First-principles data

CaHg3F8 (Pm-3m); mBEEF; cell volume V (12 atoms): 175.0 Å³
Be1 F5 In1 (Pnma, orthorhombic); r2SCAN+rVV10; cell volume: 364.0 Å³; number of atoms in the cell: 28